Simulation summary

RuRh2Co2Al5 intermetallic [Cm], (010) surface, 4.1 Å film / hybrid DFT (HSE06) / N(E) within ~0.2 eV of E_F 0.322 states/eV per atom / spin polarization P close to the Fermi level 14.77 % / maximum site-projected spin moment 1.865 Bohr magnetons
In0.0625Ga0.9375P/AlP heterostructure (substrate: AlP(001)) / HSE06 + SOC / band offset CBM(AlP) − CBM(In0.0625Ga0.9375P) -0.579 eV / band offset VBM(In0.0625Ga0.9375P) − VBM(AlP) 0.621 eV / calculated band gap of In0.0625Ga0.9375P 2.208 eV / calculated band gap of AlP 2.250 eV
VAu intermetallic [P4/nmm] / DFT-PBEsol / magnetic moment per atom 0.2 μB/atom
scandium aluminum carbide Sc3AlC4 [Immm] / DFT (r2SCAN) / real part of the dielectric constant at a wavelength of 633 nm 1.6 / Im(ε) at 633 nm 11
zircon thorium germanate, CB electrons / r²SCAN + SOC / Seebeck coefficient (1e+18 cm⁻³ doping, 600 K) -508 μV/K / Seebeck coefficient (1e+19 cm⁻³ doping, 600 K) -312 μV/K / Seebeck coefficient (1e+20 cm⁻³ doping, 600 K) -136 μV/K
Ag6ZnIn intermetallic [P4/mmm] / DFT (r2SCAN) / unscreened Drude plasma energy 7.87 eV / lowest principal unscreened plasma frequency 7.71 eV / plasmonic quality factor −ε_1/ε_2 at 633 nm 2.2 / solar absorptivity of the opaque material 15 % / T_lum (film thickness 10 nm) 35 % / spectral width of the hyperbolic regime 0.00 eV
rock-salt magnesium oxide, O vacancy (V_O) diffusion, 2+ charge state / RPA+ on r²SCAN's orbitals (remark: not checked against measurements) / migration barrier for the shortest hop (2.97 Å) 2.21 eV
HfSiO4 [I41/amd], B on Si's site next to Si on Hf's site / PBE0 (remark: the host may rearrange around B_Si–Si_Hf(+2)) / metastable double donor level (2+/1+) above E_v 0.91 eV